First-principles data

amorphous Si₀.₅₆Al₀.₄₄O₁.₅₀₂N₀.₁₈₆
functional: a learned potential
density: 2.575 g/cm³
number density: 76.861 atoms/nm³
mean coordination of the cations: 4.108

BaCaSn (Pnma, No. 62)
functional: DFT-r2SCAN
electron-phonon coupling λ with 0.05 electrons per atom in r2SCAN: 0.35
logarithmic mean energy of the phonons that couple with 0.05 electrons per atom in r2SCAN: 9.0 meV
superconducting temperature by anisotropic theory with 0.05 electrons per atom in r2SCAN: 0.2 K
superconducting temperature with 0.05 electrons per atom in r2SCAN: 0.2 K